First-principles data

formula  symmetry  theory  result
TmAlS3  #40  HSE06+D3  unit cell volume 470.0 Å³; number of formula units Z 4; volume per atom 23.50 Å³
W2AuSe4  #227  PBEsol  unit-cell volume (56 atoms) 1188 Å³